Calculated properties

trigonal Pb5Hg11Ca2 (P3m1) by anisotropic Eliashberg theory in PBEsol => anisotropic Eliashberg Tc 2.8 K
cubic AlAg4Y (F-43m) by SevenNet-l3i5 (machine-learned potential) => formation enthalpy -0.15 eV per atom